Calculated properties

- Ag2VO(P2O7) (P21/c), (011) surface, ending in half a plane of O over half a plane of O and Ag2O: r²SCAN+U outer atoms move out from slab middle (O) -0.16 Å
- rhombohedral SrCoSe$_{2}$O$_{8}$ (No. 148), (10-14)-oriented surface, top layer O, then O and O: r²SCAN+U outer atoms move out from slab middle (O) -0.11 Å
- hexagonal La$_{2}$O$_{3}$, (01-11)-oriented surface, top layer O, then La: r²SCAN outer atoms move out from slab middle (O) -0.09 Å
- tetragonal Bi$_{4}$Ca$_{10}$O$_{3}$ (No. 139), (101)-oriented surface, top layer half a plane of CaO, then Ca, CaO and Ca: r²SCAN+rVV10 outer atoms move out from slab middle (Ca) 0.20 Å, outer atoms move out from slab middle (O) -0.11 Å